crystal & space group & system & method & result \\
\hline
Ca3La & P4/nmm & - & r2SCAN & elastic stiffness constant C11 41.1 GPa; elastic stiffness constant C12 0.7 GPa; elastic stiffness constant C13 15.0 GPa; elastic stiffness constant C33 26.9 GPa; elastic stiffness constant C44 17.5 GPa; elastic stiffness constant C66 4.6 GPa \\
Hf2Nb2Cu & I4/mmm & - & PBEsol & formation energy from the elements -0.07 eV atom⁻¹ \\
Ru3Ni7 & C2/m & - & MACE-MPA-0 (machine-learned potential) & compression modulus 222 GPa \\
TaFeRuAl & F-43m & - & r²SCAN+rVV10 & volume 13.6 Å3/atom \\
InGeTe3 & P-31m & - & r²SCAN+rVV10 & calculated density 5.90 g/cc; energy relative to the most stable decomposition products -24 meV atom⁻¹; atomization energy per atom 3.09 eV atom⁻¹ \\
VB3 & R-3m & - & PET-MAD-S 1.6 (machine-learned potential) & lowest zone-center optical phonon frequency (negative if imaginary) 348.4 1/cm \\
Sc2Ti2O7 & Fd-3m & - & r2SCAN & calculated density 4.20 g/cc; atomization energy per atom 6.88 eV atom⁻¹ \\
tetragonal barium molybdate & - & gap: HSE06 & the Bethe-Salpeter equation (on r²SCAN's bands) & BSE binding energy of the lowest singlet exciton 2.175 eV; first bright exciton energy above S_1 361 meV; splitting between the lowest singlet and the first non-dark singlet 165 meV; total oscillator strength density of the lowest-lying bright exciton 0.35 per nm³; oscillator strength f of the lowest-energy bright exciton, maximized over light polarization 1.0 per nm³; ΔE_ST 326.2 meV \\